formula  symmetry  functional  result
CaCuPdY  #38  DFT (r2SCAN)  volume 22.6 Å^3/atom
Cs3Rb3H3BrCl2  Cm  r²SCAN+D3(BJ)-ATM  volume 34.9 Å^3/atom
Ir2Sb2ScTa  #31  HSE06 + spin-orbit coupling  S (undoped, τ ∝ 1/DOS, 600 K) -268 uV/K; S (undoped, τ ∝ 1/DOS, 900 K) -159 uV/K
CdLi6Pb  #166  DFT (r2SCAN)  plasma energy 5.06 eV; Fermi velocity vF (rms) 7.38 ×10⁵ m/s; interconnect figure of merit ρλ 15.2 ×10⁻¹⁶ Ω m²; minimum unscreened plasma frequency 4.42 eV; max. plasma freq. 5.35 eV; product of resistivity and electron mean free path along the most favourable axis 14.0 ×10⁻¹⁶ Ω m²